Simulation summary

[r²SCAN+rVV10] Hf₃V₃N in #227: formation energy = -0.62 eV per atom
[HSE06+D3] yttrium hexaboride (YB₆) in #221: formation energy = -0.46 eV per atom